Computed values

According to r²SCAN+rVV10, BaCa2OSb2Sr in I4mm, no. 107 has an average second-order on-site IFC of Ba atoms of 71 N/m, an average second-order on-site IFC of Sr atoms of 62 N/m, an average second-order on-site IFC of Ca atoms of 88 N/m, an average second-order on-site IFC of Sb atoms of 80 N/m and an average second-order on-site IFC of O atoms of 80 N/m. According to r²SCAN, Al2As4Ca3 in C2/c, no. 15 has an average second-order on-site IFC of Ca atoms of 67 N/m, an average second-order on-site IFC of Al atoms of 144 N/m and an average second-order on-site IFC of As atoms of 124 N/m.